| formula | symmetry | case | method | cutoff frequency for 50% of the phonon heat transport [cm^-1] | cutoff frequency for 90% of the phonon heat transport [cm^-1] |
|---|---|---|---|---|---|
| tetragonal Mn2VO6 | P4_2/mnm | at 300 K | r²SCAN+U | 117 | 285 |